Formula	Space group	System	Theory	r2SCAN E_ads(H2, molecular) [eV]
RhPd4In4Ga	R3m, #160	(11-20)-oriented surface	DFT-r2SCAN	-0.08